First-principles data

| Formula | Symmetry | Method | Spin magnetisation [T] |
|---|---|---|---|
| VCrIn2O6 | R3, no. 146 | r2SCAN + spin-orbit coupling | 0.52 |
| ZnCo3Cr2 | P4/mmm, no. 123 | r2SCAN + spin-orbit coupling | 1.02 |